Computed values

Formula	Space group	Theory	Result
ClLiO2	Cmcm	GGA-PBEsol	unit cell volume 225.4 Å³; number of atoms in the cell 16
Al2KO6Sb	C2/m	r²SCAN	unit cell volume (Z = 14) 1840 Å³
CdZrO3	R-3c	r²SCAN	unit cell volume (hexagonal axes, Z = 6) 390.6 Å³
MgNiSi	Pnma	r²SCAN	unit cell volume (Z = 4) 168.7 Å³